[r²SCAN] BaCaGe in Pnma, no. 62: frequency of the highest polar LO mode = 193 cm⁻¹
[r2SCAN and r2SCAN+rVV10] Tl₂Au₂P₂Se₆ in C2/m, no. 12: frequency of the highest polar LO mode = 468 cm⁻¹
[r2SCAN+U and HSE06] Ag₂Co₃(P₂O₇)₂ in P1̄, no. 2: frequency of the highest polar LO mode = 1229 cm⁻¹
[r2SCAN+U and HSE06] rutile-type vanadium(II) fluoride: frequency of the highest polar LO mode = 566 cm⁻¹
[r2SCAN+U and HSE06] Ag₂ZnNiF₆ in P1̄, no. 2: frequency of the highest polar LO mode = 503 cm⁻¹
[r²SCAN] lanthanum borate in Pnma, no. 62: frequency of the highest polar LO mode = 1389 cm⁻¹
[r²SCAN] Pb2ZrTiO6 in P4mm: frequency of the highest polar LO mode = 808 cm⁻¹
[r²SCAN] Ti₃Ni₄Sb₄ in I4̄2m, no. 121: frequency of the highest polar LO mode = 296 cm⁻¹
[r²SCAN] Bi3TaO7 in P-1: frequency of the highest polar LO mode = 704 cm⁻¹
[PBEsol+U] niobium dioxide in P2₁/c, no. 14: frequency of the highest polar LO mode = 725 cm⁻¹
[r2SCAN+U and PBEsol+U] RhV3S6 in P-1: frequency of the highest polar LO mode = 371 cm⁻¹
[r2SCAN and r2SCAN+rVV10] MgHg₂CdTe₄ in I4̄2m, no. 121: frequency of the highest polar LO mode = 260 cm⁻¹